Simulation summary

ZrSi2O6 in C2/c (T = 300 K) was studied in DFT (r2SCAN), where its size of cubic forces relative to harmonic forces in per cent for classical thermal motion equals 12, its percentage contribution of four-phonon processes to the scattering of heat-carrying phonons equals 13 and its coherences' conductivity κ_C as a percentage of total lattice thermal conductivity equals 4.
MgCdZn2Te4 in I-4m2 was studied in MACE-MPA-0 (machine-learned potential), where its minimum optical phonon frequency ω_min at the Γ point (imaginary modes negative) equals -54.38 cm-1.
alpha-trimagnesium diantimonide was studied in strained cells' levels (r²SCAN, without spin-orbit coupling), where its hole deformation potential equals 3.8 eV.
La2Ru2Si2C in C2/m was studied in DFT (r2SCAN), where its shear modulus equals 52.2 GPa, its elastic modulus (E) equals 135 GPa, its Poisson's ratio σ equals 0.29, its D_calc equals 6.76 g/cm3, its bulk modulus equals 102 GPa and its Ranganathan–Ostoja-Starzewski anisotropy index equals 1.5.